{"compound": "Ta-Al compound Ta3Al5", "space_group": "Pmmm", "method": "DFT-PBE", "unit-cell volume (8 atoms) [Å³]": 131.3}
{"compound": "EuIr2Si2 (europium iridium silicide)", "space_group": "I4/mmm", "method": "vdW-DF-cx", "unit-cell volume (10 atoms) [Å³]": 167.9}